{"compound": "Ti2NbSb", "space_group": "P4/mmm", "method": "r²SCAN", "energy above the ground-state hull [meV atom⁻¹]": 22, "cohesive energy [eV atom⁻¹]": 4.98, "DOS at EF [per eV per atom]": 0.70, "unrenormalized Sommerfeld coefficient γ0 [mJ/(mol K²)]": 6.60, "calculated density [g/cm3]": 7.11, "E_form (SOC) [eV atom⁻¹]": -0.394}